BaCuSn [C2/m] / r2SCAN / E_above_hull 94 meV/atom / cohesive energy (E_coh) 3.53 eV per atom / total DOS at the Fermi energy 0.64 per eV per atom / band-structure Sommerfeld coefficient γ_band 4.56 mJ/(mol K²) / theoretical density 5.91 g cm⁻³ / heat of formation with spin-orbit effects included -0.471 eV per atom
InCu2Sr6 [Immm, #71] / r2SCAN / E_above_hull 62 meV/atom / cohesive energy (E_coh) 2.45 eV per atom / total DOS at the Fermi energy 0.75 per eV per atom / band-structure Sommerfeld coefficient γ_band 15.93 mJ/(mol K²) / theoretical density 3.85 g cm⁻³
In4Y3 [Immm, #71] / r2SCAN / E_above_hull 48 meV/atom / cohesive energy (E_coh) 3.71 eV per atom / total DOS at the Fermi energy 0.50 per eV per atom / band-structure Sommerfeld coefficient γ_band 8.26 mJ/(mol K²) / theoretical density 6.50 g cm⁻³
Mn4LiN4 [I4/m, #87] / r2SCAN / E_above_hull 90 meV/atom / cohesive energy (E_coh) 4.25 eV per atom / total DOS at the Fermi energy 0.34 per eV per atom / band-structure Sommerfeld coefficient γ_band 7.29 mJ/(mol K²) / theoretical density 5.00 g cm⁻³
AlGaIr2Co2Mn2 [P-4m2, #115] / r2SCAN / E_above_hull 11 meV/atom / cohesive energy (E_coh) 5.07 eV per atom / total DOS at the Fermi energy 0.29 per eV per atom / band-structure Sommerfeld coefficient γ_band 5.52 mJ/(mol K²) / theoretical density 11.26 g cm⁻³ / heat of formation with spin-orbit effects included -0.492 eV per atom
MoTa3Ti [Cm, #8] / r2SCAN / E_above_hull 60 meV/atom / cohesive energy (E_coh) 6.88 eV per atom / total DOS at the Fermi energy 1.02 per eV per atom / band-structure Sommerfeld coefficient γ_band 11.95 mJ/(mol K²) / theoretical density 13.2 g cm⁻³ / heat of formation with spin-orbit effects included -0.044 eV per atom
Ga8Mn4Ca [I4/mmm, #139] / r2SCAN / E_above_hull 52 meV/atom / cohesive energy (E_coh) 3.16 eV per atom / total DOS at the Fermi energy 0.42 per eV per atom / band-structure Sommerfeld coefficient γ_band 12.7 mJ/(mol K²) / theoretical density 6.44 g cm⁻³
Ir6Zr5Sc [C2/m, #12] / r2SCAN / E_above_hull 75 meV/atom / cohesive energy (E_coh) 7.19 eV per atom / total DOS at the Fermi energy 0.62 per eV per atom / band-structure Sommerfeld coefficient γ_band 17.6 mJ/(mol K²) / theoretical density 13.01 g cm⁻³ / heat of formation with spin-orbit effects included -0.911 eV per atom
ScLi8O6 [R-3, #148] / r2SCAN / E_above_hull 71 meV/atom / cohesive energy (E_coh) 4.43 eV per atom / total DOS at the Fermi energy 0.46 per eV per atom / band-structure Sommerfeld coefficient γ_band 16.5 mJ/(mol K²) / theoretical density 2.50 g cm⁻³
Bi3La2Ca4O2 [I4/mmm, #139] / r2SCAN+rVV10 / E_above_hull 30 meV/atom / cohesive energy (E_coh) 4.70 eV per atom / total DOS at the Fermi energy 0.28 per eV per atom / band-structure Sommerfeld coefficient γ_band 7.2 mJ/(mol K²) / theoretical density 6.20 g cm⁻³ / heat of formation with spin-orbit effects included -1.896 eV per atom
InAuLaSr [F-43m, #216] / r2SCAN / E_above_hull 93 meV/atom / cohesive energy (E_coh) 3.53 eV per atom / total DOS at the Fermi energy 0.77 per eV per atom / band-structure Sommerfeld coefficient γ_band 7.28 mJ/(mol K²) / theoretical density 7.55 g cm⁻³ / heat of formation with spin-orbit effects included -0.648 eV per atom
In3Y2Si [Pmm2, #25] / r2SCAN / E_above_hull 197 meV/atom / cohesive energy (E_coh) 3.81 eV per atom / total DOS at the Fermi energy 0.39 per eV per atom / band-structure Sommerfeld coefficient γ_band 5.52 mJ/(mol K²) / theoretical density 6.30 g cm⁻³